Calculated properties

| Compound | Symmetry | Theory | Result |
|---|---|---|---|
| HoIr | Pm-3m, cubic | r2SCAN meta-GGA | unscreened plasma energy of free electrons 3.83 eV; lowest plasmon 11.75 eV; plasmonic quality −ε1/ε2 at 633 nm 0.86; sunlight absorbed by an opaque piece 35 %; daylight through a 10 nm film 43 %; mean interband ε2 from 800 to 2500 nm 57 |
| TaCoB4 | P6/mmm, hexagonal | r2SCAN meta-GGA | unscreened plasma energy of free electrons 3.13 eV; least unscreened plasma energy over polarisations 2.78 eV; lowest plasmon 11.28 eV; sunlight absorbed by an opaque piece 44 %; daylight through a 10 nm film 23 %; width of hyperbolic range 0.00 eV |
| HfPt2Zn2 | Fddd, orthorhombic | r2SCAN meta-GGA | unscreened plasma energy of free electrons 2.35 eV; least unscreened plasma energy over polarisations 1.98 eV; lowest plasmon 11.73 eV; sunlight absorbed by an opaque piece 45 %; daylight through a 10 nm film 20 %; width of hyperbolic range 0.00 eV |
| V6SiSb | Pm-3 | r2SCAN meta-GGA | unscreened plasma energy of free electrons 2.93 eV; lowest plasmon 20.20 eV; plasmonic quality −ε1/ε2 at 633 nm 0.09; sunlight absorbed by an opaque piece 38 %; daylight through a 10 nm film 16 %; mean interband ε2 from 800 to 2500 nm 49 |
| Mg4Pd5Bi | P4/mmm, tetragonal | r2SCAN meta-GGA | unscreened plasma energy of free electrons 5.75 eV; least unscreened plasma energy over polarisations 4.74 eV; lowest plasmon 13.87 eV; plasmonic quality −ε1/ε2 at 633 nm 0.83; sunlight absorbed by an opaque piece 30 %; daylight through a 10 nm film 34 % |
| MgPt4In3 | I4/mmm, tetragonal | r2SCAN meta-GGA | unscreened plasma energy of free electrons 7.43 eV; least unscreened plasma energy over polarisations 5.44 eV; lowest plasmon 14.72 eV; plasmonic quality −ε1/ε2 at 633 nm 0.93; sunlight absorbed by an opaque piece 31 % |
| Ag15In4Ga | P4/mmm, tetragonal | r2SCAN meta-GGA | unscreened plasma energy of free electrons 7.95 eV; least unscreened plasma energy over polarisations 7.65 eV; plasmonic quality −ε1/ε2 at 633 nm 2.8; sunlight absorbed by an opaque piece 15 %; daylight through a 10 nm film 39 %; width of hyperbolic range 0.00 eV |
| Sc3ZrTi2N6 | C2/m, monoclinic | r2SCAN meta-GGA | unscreened plasma energy of free electrons 5.55 eV; least unscreened plasma energy over polarisations 5.38 eV; lowest plasmon 2.05 eV; width of clear window above plasmon 0.00 eV; plasmonic quality −ε1/ε2 at 633 nm 0.55; sunlight absorbed by an opaque piece 43 % |
| Nb8Zn | I4/mmm, tetragonal | r2SCAN meta-GGA | unscreened plasma energy of free electrons 4.96 eV; least unscreened plasma energy over polarisations 3.91 eV; lowest plasmon 11.67 eV; plasmonic quality −ε1/ε2 at 633 nm 0.40; sunlight absorbed by an opaque piece 31 %; daylight through a 10 nm film 18 % |
| Sc2TiZn | P4/mmm, tetragonal | r2SCAN meta-GGA | unscreened plasma energy of free electrons 2.57 eV; least unscreened plasma energy over polarisations 1.69 eV; lowest plasmon 13.87 eV; plasmonic quality −ε1/ε2 at 633 nm 0.05; sunlight absorbed by an opaque piece 44 %; daylight through a 10 nm film 30 % |
| Nb4MoIr5 | P4/mmm, tetragonal | r2SCAN meta-GGA | unscreened plasma energy of free electrons 7.43 eV; least unscreened plasma energy over polarisations 6.68 eV; lowest plasmon 13.40 eV; sunlight absorbed by an opaque piece 36 %; daylight through a 10 nm film 13 %; width of hyperbolic range 0.00 eV |
| Sc3Ag2Ga4 | C2/m | r2SCAN meta-GGA | unscreened plasma energy of free electrons 3.47 eV; least unscreened plasma energy over polarisations 3.11 eV; lowest plasmon 13.46 eV; plasmonic quality −ε1/ε2 at 633 nm 0.02; sunlight absorbed by an opaque piece 45 %; daylight through a 10 nm film 28 % |
| Sc3HfZn2 | P4/mmm, tetragonal | r2SCAN meta-GGA | unscreened plasma energy of free electrons 3.38 eV; least unscreened plasma energy over polarisations 2.16 eV; lowest plasmon 14.19 eV; plasmonic quality −ε1/ε2 at 633 nm 0.02; sunlight absorbed by an opaque piece 45 %; daylight through a 10 nm film 32 % |
| Mg4Ga | Imma | r2SCAN meta-GGA | unscreened plasma energy of free electrons 6.33 eV; least unscreened plasma energy over polarisations 5.98 eV; lowest plasmon 11.82 eV; plasmonic quality −ε1/ε2 at 633 nm 1.5; sunlight absorbed by an opaque piece 16 %; daylight through a 10 nm film 15 % |
| Y2MgSnC | P4/mmm, tetragonal | r2SCAN meta-GGA | unscreened plasma energy of free electrons 1.91 eV; least unscreened plasma energy over polarisations 1.81 eV; lowest plasmon 12.27 eV; sunlight absorbed by an opaque piece 55 %; daylight through a 10 nm film 25 %; width of hyperbolic range 0.00 eV |
| SrPdSn | Pnma | r2SCAN meta-GGA | unscreened plasma energy of free electrons 3.37 eV; least unscreened plasma energy over polarisations 2.90 eV; lowest plasmon 11.74 eV; plasmonic quality −ε1/ε2 at 633 nm 0.13; sunlight absorbed by an opaque piece 44 %; daylight through a 10 nm film 38 % |
| Ca2LaMg | P4mm, tetragonal | r2SCAN meta-GGA | unscreened plasma energy of free electrons 2.24 eV; least unscreened plasma energy over polarisations 1.29 eV; lowest plasmon 9.58 eV; plasmonic quality −ε1/ε2 at 633 nm 0.87; sunlight absorbed by an opaque piece 37 %; daylight through a 10 nm film 41 % |
| Mg2Pd5SnSi2 | P4/mbm, tetragonal | r2SCAN meta-GGA | unscreened plasma energy of free electrons 3.93 eV; least unscreened plasma energy over polarisations 3.46 eV; lowest plasmon 17.38 eV; plasmonic quality −ε1/ε2 at 633 nm 0.62; sunlight absorbed by an opaque piece 36 %; daylight through a 10 nm film 33 % |
| Y2Pt | Pnma, orthorhombic | r2SCAN meta-GGA | unscreened plasma energy of free electrons 2.51 eV; least unscreened plasma energy over polarisations 1.81 eV; lowest plasmon 12.79 eV; sunlight absorbed by an opaque piece 49 %; daylight through a 10 nm film 30 %; width of hyperbolic range 0.00 eV |
| Sc4NiAu3 | P4/mmm, tetragonal | r2SCAN meta-GGA | unscreened plasma energy of free electrons 5.80 eV; least unscreened plasma energy over polarisations 5.73 eV; lowest plasmon 12.30 eV; plasmonic quality −ε1/ε2 at 633 nm 0.28; sunlight absorbed by an opaque piece 40 %; daylight through a 10 nm film 54 % |
| RhNb3Te6 | P6322, hexagonal | r2SCAN meta-GGA | unscreened plasma energy of free electrons 1.08 eV; least unscreened plasma energy over polarisations 1.00 eV; lowest plasmon 19.15 eV; sunlight absorbed by an opaque piece 55 %; daylight through a 10 nm film 33 %; width of hyperbolic range 0.00 eV |
| MgHfAuZn | F-43m | r2SCAN meta-GGA | unscreened plasma energy of free electrons 5.34 eV; lowest plasmon 13.34 eV; interband onset 0.53 eV; plasmonic quality −ε1/ε2 at 633 nm 0.35; sunlight absorbed by an opaque piece 43 %; daylight through a 10 nm film 37 % |
| SrIr2As2 | I4/mmm, tetragonal | r2SCAN meta-GGA | unscreened plasma energy of free electrons 4.37 eV; least unscreened plasma energy over polarisations 4.14 eV; lowest plasmon 8.17 eV; sunlight absorbed by an opaque piece 53 %; daylight through a 10 nm film 36 %; width of hyperbolic range 0.00 eV |
| Sc3ZrAl8 | R3m | r2SCAN meta-GGA | unscreened plasma energy of free electrons 3.05 eV; least unscreened plasma energy over polarisations 2.55 eV; lowest plasmon 15.54 eV; sunlight absorbed by an opaque piece 41 %; daylight through a 10 nm film 15 %; width of hyperbolic range 0.00 eV |
| Zr3Ir2 | P-3m1 | r2SCAN meta-GGA | unscreened plasma energy of free electrons 4.43 eV; least unscreened plasma energy over polarisations 4.21 eV; lowest plasmon 13.27 eV; sunlight absorbed by an opaque piece 47 %; daylight through a 10 nm film 27 %; width of hyperbolic range 0.00 eV |
| WPd2Au | P4/mmm, tetragonal | r2SCAN meta-GGA | unscreened plasma energy of free electrons 6.39 eV; least unscreened plasma energy over polarisations 5.18 eV; plasmonic quality −ε1/ε2 at 633 nm 0.35; sunlight absorbed by an opaque piece 35 %; daylight through a 10 nm film 24 %; width of hyperbolic range 0.00 eV |
| Pt6Cu5P | C2/m, monoclinic | r2SCAN meta-GGA | unscreened plasma energy of free electrons 5.11 eV; least unscreened plasma energy over polarisations 4.39 eV; plasmonic quality −ε1/ε2 at 633 nm 0.13; sunlight absorbed by an opaque piece 38 %; daylight through a 10 nm film 21 %; width of hyperbolic range 0.00 eV |
| ScHf3Si4 | Pm | r2SCAN meta-GGA | unscreened plasma energy of free electrons 3.09 eV; least unscreened plasma energy over polarisations 2.74 eV; lowest plasmon 18.32 eV; sunlight absorbed by an opaque piece 47 %; daylight through a 10 nm film 27 %; width of hyperbolic range 0.00 eV |
| CuGa2Al | P21/m, monoclinic | r2SCAN meta-GGA | unscreened plasma energy of free electrons 8.09 eV; least unscreened plasma energy over polarisations 5.85 eV; lowest plasmon 14.83 eV; plasmonic quality −ε1/ε2 at 633 nm 0.39; sunlight absorbed by an opaque piece 24 %; daylight through a 10 nm film 8 % |
| CmIn | P4/mmm, tetragonal | r2SCAN meta-GGA | unscreened plasma energy of free electrons 4.07 eV; least unscreened plasma energy over polarisations 1.98 eV; lowest plasmon 12.57 eV; plasmonic quality −ε1/ε2 at 633 nm 0.04; sunlight absorbed by an opaque piece 43 %; daylight through a 10 nm film 23 % |
| Rb2Cu2AuBr6 | C2/m, monoclinic | r2SCAN+rVV10 | unscreened plasma energy of free electrons 1.55 eV; least unscreened plasma energy over polarisations 0.11 eV; lowest plasmon 20.94 eV; interband onset 0.55 eV; sunlight absorbed by an opaque piece 84 %; daylight through a 10 nm film 85 % |
| La2NiAg | P21/m | r2SCAN meta-GGA | unscreened plasma energy of free electrons 3.38 eV; least unscreened plasma energy over polarisations 2.71 eV; lowest plasmon 11.11 eV; plasmonic quality −ε1/ε2 at 633 nm 0.28; sunlight absorbed by an opaque piece 39 %; daylight through a 10 nm film 28 % |